First-principles data

orthorhombic MgZnGa2Al2O8 (Imm2, #44) | SevenNet-0 (machine-learned potential) | volume of the unit cell (28 atoms): 287.2 Å³ | volume per atom: 10.26 Å³
hexagonal LaIrNi (P-6m2, #187) | DFT-r2SCAN | volume of the unit cell: 61.29 Å³ | number of atoms in the cell: 3 | volume per atom: 20.43 Å³
Zr2In3 (P4/m) | DFT-r2SCAN | volume of the unit cell: 221.6 Å³ | number of atoms in the cell: 10
MgC2 (P42/mnm) | r2SCAN+rVV10 | volume of the unit cell (Z = 2): 75.84 Å³
orthorhombic Ca2Mg2OF6 (Pmmn, #59) | SevenNet-l3i5 (machine-learned potential) | volume of the unit cell: 284.1 Å³ | number of formula units Z: 2
epsilon-gallium telluride (P-6m2, #187) | rev-vdW-DF2 | volume of the unit cell: 245.3 Å³ | number of formula units Z: 4 | volume per atom: 30.66 Å³
AcPtInSn2 (P4/nmm) | DFT-r2SCAN | volume of the unit cell: 267.1 Å³ | number of formula units Z: 2
tetragonal Ta4PBr (P4mm, #99) | DFT-PBE | volume of the unit cell: 118.9 Å³ | number of formula units Z: 1 | volume per atom: 19.81 Å³
cubic Mg3Ca (Fm-3m, #225) | MACE-MPA-0 (machine-learned potential) | volume of the unit cell (Z = 4): 412.6 Å³ | volume per atom: 25.79 Å³
monoclinic Ca2BiTaO6 (P21/c, #14) | DFT-PBEsol | volume of the unit cell: 273.8 Å³ | number of atoms in the cell: 20 | volume per atom: 13.69 Å³
Co3NTe (Fd-3m) | DFT-PBEsol | volume of the unit cell (80 atoms): 966.4 Å³
cubic KHgZnF6 (F-43m, #216) | DFT-r2SCAN | volume of the unit cell (Z = 4): 570.6 Å³